Simulation summary

- Mn2Fe3 [Fmmm]: r²SCAN (remark: another spin order may be lower) total magnetic moment per formula unit 9.44 μB